tetragonal CaCrRh$_2$ [P4/mmm, no. 123] | DFT (r2SCAN) | C12: 70.48 GPa | C13: 93.71 GPa | C33: 172.4 GPa | C44: 49.15 GPa | maximum site-projected spin moment: 2.767 μ_B | VRH Poisson's ratio: 0.322
tetragonal CoPt$_3$ [I4/mmm, no. 139] | DFT (PBEsol) | C12: 231.7 GPa | C13: 212.6 GPa | C33: 365.1 GPa | C44: 129.6 GPa | maximum site-projected spin moment: 1.886 μ_B | magnetocrystalline anisotropy energy E$_{MCA}$ (positive favors an easy axis): 0.738 meV atom⁻¹; vs measured: CoPt3 (L1_2 ordered, Pm-3m): ordered moment = 1.64 μB (for Co, bulk, chemically ordered, polarized neutron scattering)